First-principles data

Crystal & Symmetry & Theory & Result \\
\hline
Tb$_{4}$GaSbS$_{9}$ & Aea2, no. 41 & MS2 & unit cell volume (Z = 8) 2614 Å³; volume per atom 21.78 Å³ \\
tetrataenite (NiFe) & - & DFT-PBEsol & unit cell volume (Z = 1) 21.52 Å³ \\